Calculated properties

Crystal; Symmetry; System; Theory; Remark; Result
cesium mercury uranium telluride (Cs2Hg2UTe4); P2/m; -; r2SCAN+rVV10 shifted to the HSE06 gap; -; "theoretical onset above band gap 0.61 eV; onset of direct absorption at 10 per μm 2.22 eV; direct absorption at 589 nm 4.2 per μm; efficiency of an ideal solar cell 0.5 μm thick by direct absorption 17.7 %"
B2 AuZn; Pm-3m; -; r²SCAN; metallic, and in good metals electrons carry most of the heat; "electronic thermal conductivity by Wiedemann Franz at 300 K 70 W/(m K); bulk over shear modulus 6.01; longitudinal sound speed 3.46 km/s; transverse sound speed 1.28 km/s; mean sound speed 1.45 km/s; Debye temperature 173 K; minimum lattice thermal conductivity 0.54 W/(m K)"
strontium manganese nitride (Sr3MnN3); P6_3/m; -; r²SCAN; -; "field gradient Vzz (Sr) 8.49 ×10²¹ V/m²; field gradient's asymmetry (Sr) 0.08; quadrupole coupling size (Sr) 62.6 MHz; highest NQR line (Sr) 10.4 MHz; field gradient Vzz (Mn) 1.65 ×10²¹ V/m²; field gradient's asymmetry (Mn) 0.00"
platinum tin selenide (PtSnSe4); P2/m; at 600 K; r2SCAN+rVV10; -; "frequency below which heat is carried (50%) 56 cm-1; frequency below which heat is carried (90%) 109 cm-1"